First-principles data

HSE06 run on GeSi3 (space group Pmmn), (100) surface, 5.8 Å film, hydrogen-capped finished: theoretical lowest direct band-gap energy E_dir = 2.144 eV
PBEsol+DMFT run on La₂RhC (space group Immm) finished: largest paramagnetic-state d-shell local moment at long times = 0.053 Bohr magnetons, largest instantaneous d-shell moment m_inst = 1.272 Bohr magnetons, quasiparticle mass enhancement = 1.029
PBEsol+DMFT run on VPSe (space group Immm) finished: largest paramagnetic-state d-shell local moment at long times = 0.336 Bohr magnetons, largest instantaneous d-shell moment m_inst = 1.835 Bohr magnetons, quasiparticle mass enhancement = 1.310
HSE06 + SOC run on Mg₂GaPN₄ (space group Pmn2₁), conduction electrons finished: Seebeck coefficient α for a doping density of 1e+18/cm³ at 600 K = -444 μV K⁻¹, Seebeck coefficient α for a doping density of 1e+19/cm³ at 600 K = -251 μV K⁻¹, Seebeck coefficient α for a doping density of 1e+20/cm³ at 600 K = -93 μV K⁻¹
r2SCAN+U+rVV10 run on RbCoInCl₆ (space group C2) finished: volume magnetization μ0M = 0.13 T
PBEsol+SOC run on Co3Pt2 (space group P-3m1), -0.75% biaxial strain in the (0001) plane finished: net spin moment = 1.07 Bohr magnetons per atom
HISS run on ZrTiI₄, 2D form (remark: doubtful) finished: CBM depth below vacuum = 4.04 eV
r2SCAN run on Hf2CuC (space group Cmcm) finished: volume-normalized absorption cross section of a small nanosphere in water (400–700 nm) = 17 μm²/μm³, volume-normalized absorption cross section of a small nanosphere in water (700–1350 nm) = 5.6 μm²/μm³